O1 Ti1 in #189, spin-unpolarized by r2SCAN+U => formation energy -2.60 eV/atom [measured: O1 Ti1 (phase not stated): formation enthalpy = -520 kJ/mol]
La3 Zn2 in #71 by GGA-PBEsol => formation energy -0.16 eV/atom
YCu3AsP in P3m1, 1 + 1 superlattice by WC (remark: doubtful: it includes the strain energy of another functional's geometry) => formation energy -0.56 eV/atom
Cu2 Ti1 Zr3 in #123 by r²SCAN => formation energy -0.06 eV/atom
H1 Nb1 Se2 in #160 by HSE06+D3(BJ) => formation energy -0.90 eV/atom
Ga1 Ge3 Mn4 in #146 by r²SCAN => formation energy -0.08 eV/atom
YFe4Si2 in P42/mnm by PET-OMat-S (machine-learned potential) => formation energy -0.46 eV/atom
Ca2 Ge1 Pd1 in #38 by r²SCAN => formation energy -0.70 eV/atom
Er3 Ga1 Te2 in #71 by r2SCAN+rVV10 => formation energy -1.27 eV/atom
I2 Os1 Th2 in #166 by r2SCAN+rVV10 => formation energy -1.02 eV/atom
CaScB4 in P6/mmm by RPA@r2SCAN => formation energy -0.53 eV/atom
Pd5 Si1 V1 in #123 by PET-OMat-S (machine-learned potential) => formation energy -0.45 eV/atom